Computed values

AMSET without the carriers' screening of phonons (r²SCAN's bands fitted to HSE06's, with spin-orbit coupling) predicts that InSe<sub>2</sub> (space group P2<sub>1</sub>/c) has a Fröhlich scattering fraction for electrons in the impurity-free crystal at 600 K of 95 %, an AMSET n-type PF_best/PF_worst at 600 K and the optimal doping for the best axis of 2.6, a (S²σ)_max along the best-performing axis (n-type, T = 600 K, AMSET) of 14.4 μW/(cm K²), an n-type electrical conductivity from AMSET at a carrier density of 10¹⁹ cm⁻³ and T = 600 K of 104 S/cm and an AMSET carrier mobility at an n-type doping level of 10¹⁹ cm⁻³ and T = 600 K of 65 cm2/V·s.
AMSET without the carriers' screening of phonons (r²SCAN's bands fitted to HSE06's, with spin-orbit coupling) gives Bi2GeTe4 (space group R-3m) a Fröhlich scattering fraction for electrons in the impurity-free crystal at 600 K of 94 %, an AMSET n-type PF_best/PF_worst at 600 K and the optimal doping for the best axis of 2.3, a (S²σ)_max along the best-performing axis (n-type, T = 600 K, AMSET) of 23.3 μW/(cm K²), an n-type electrical conductivity from AMSET at a carrier density of 10¹⁹ cm⁻³ and T = 600 K of 221 S/cm and an AMSET carrier mobility at an n-type doping level of 10¹⁹ cm⁻³ and T = 600 K of 102 cm2/V·s.